Simulation summary

Crystal & Theory & Remark & n-type SBH [eV] & p-type SBH [eV] \\
\hline
cubic Ta₃Al₂C(100)/tetragonal AgTaF₆(001) interface & r2SCAN+rVV10 with HSE06 band edges & this method failed a lab check: a barrier's change between two metals on one substrate & 0.97 & 4.23 \\